DFT results

compound & symmetry & theory & remark & result \\
\hline
Hf3Zr3PtSb2 & P-62m & DFT-PBEsol & - & cell volume V (Z = 1) 189.1 Å³ \\
NaAsNF & R3m & DFT-PBEsol & - & cell volume (hexagonal axes) 153.6 Å³; number of formula units Z 3; volume per atom 12.80 Å³ \\
Na$_3$TaSSe$_3$ & R3m & DFT-PBEsol & - & cell volume (hexagonal axes, Z = 3) 1048 Å³ \\
MgHgSe$_2$ & I$\bar{4}$2d & PET-OMAD-S (machine-learned potential) & - & unit cell volume 438.3 Å³; number of atoms in the cell 16 \\
PuIn$_3$ & P4/mmm & DFT (r2SCAN) & not the ground state & unit cell volume 100.2 Å³; number of formula units Z 1 \\
CsMg4PAs2 & P4/mmm & MACE-MPA-0 (machine-learned potential) & - & unit cell volume 215.3 Å³; number of atoms in the cell 8 \\
2H-SnS$_2$ & - & rVV10 & - & conventional cell volume (Z = 1) 70.76 Å³ \\
hexagonal LaH$_3$O$_3$ & - & MS1 & - & unit cell volume 143.9 Å³; number of atoms in the cell 14; volume per atom 10.28 Å³ \\
CsTlZrF$_6$ & P312 & DFT (r2SCAN) & - & unit cell volume (9 atoms) 213.8 Å³ \\
BAlP2 & P3m1 & DFT-PBEsol & - & volume of the unit cell 63.14 Å³; number of formula units Z 1 \\
TaNb$_2$Mo$_{13}$ & P4/mmm & r2SCAN+D3(BJ)-ATM & - & unit cell volume 254.1 Å³; number of atoms in the cell 16 \\
Sr2MgBr6 & R-3 & HSE06+D3 & - & cell volume (hexagonal axes) 823.8 Å³; number of atoms in the cell 27 \\
InGaP$_2$ & P3m1 & MACE-MPA-0 (machine-learned potential) & - & unit cell volume 190.9 Å³; number of formula units Z 2 \\
CaFe$_2$AsN & Cmcm & DFT (r2SCAN) & - & unit cell volume 287.6 Å³; number of atoms in the cell 20; volume per atom 14.38 Å³ \\
BaMgAg & P4/nmm & DFT (r2SCAN) & - & volume of the unit cell (Z = 2) 191.2 Å³ \\
GeI$_3$ & R$\bar{3}$ & CHGNet 0.3.0+D3(BJ) (machine-learned potential) & doubtful: it relaxed to a cell whose proportions differ from the given one's by over 8% & cell volume (hexagonal axes) 901.6 Å³; number of formula units Z 6 \\